Calculated properties

compound, space group, functional, result
WMoTaC3, "P-6, hexagonal", HISS, unit cell volume 62.81 Å³; number of atoms in the cell 6
YGe3N3, "C2, monoclinic", r²SCAN, unit cell volume (112 atoms) 1753 Å³; volume per atom 15.65 Å³
Ba7Ta8O24, "Pm-3m, cubic", r²SCAN, unit cell volume 539.0 Å³; number of formula units Z 1
LiCoFe4O8, "Cm, monoclinic", r2SCAN+U, unit cell volume 294.0 Å³; number of atoms in the cell 28